Calculated properties

Zr3Te2S4 (P3m1); HSE06+D3; volume of the unit cell 211.4 Å³; number of atoms in the cell 9
TaSbSe5 (Cmcm); SevenNet-0 (machine-learned potential); cell volume 1395 Å³; number of atoms in the cell 28; volume per atom 49.82 Å³
Co3Pt (Pm-3m); r²SCAN; unit cell volume (4 atoms) 48.76 Å³
zirconium disulfide (P21/c); r²SCAN; unit cell volume (Z = 4) 248.5 Å³
Ca8Sb5S (I-4); r2SCAN+rVV10; conventional cell volume 808.4 Å³; number of atoms in the cell 28
Hf2Mn3Fe (R-3m); GGA-PBEsol; cell volume (hexagonal axes, Z = 3) 243.1 Å³; volume per atom 13.51 Å³
Mn3P (I-4); r²SCAN (remark: doubtful); cell volume V 413.6 Å³; number of formula units Z 8; volume per atom 12.92 Å³
AgLiS (Cmcm); LDA; cell volume V 207.4 Å³; number of formula units Z 4; volume per atom 17.28 Å³
Ru7Si2O12 (C2/c); rMS-RPBEl; unit cell volume (Z = 4) 900.9 Å³
calcite-type vanadium borate (R-3c); GGA-PBEsol; unit cell volume (hexagonal axes, 30 atoms) 263.5 Å³
Ac4Sc3O10 (P21/c); r²SCAN; unit cell volume 501.5 Å³; number of atoms in the cell 34; volume per atom 14.75 Å³
ZrNbMnFe (F-43m); HSE06; unit cell volume 237.3 Å³; number of atoms in the cell 16